Computed values

DFT (LDA) predicts that MgZn3O2S2 (space group Pmm2) has an average volume per atom of 13 Å³ per atom.
DFT-r2SCAN gives MoCoP2 (space group Pnma) an average volume per atom of 13 Å³ per atom.